monoclinic K2NbO3(OH) (space group P21); r²SCAN; ΔH_f -2.3 eV atom⁻¹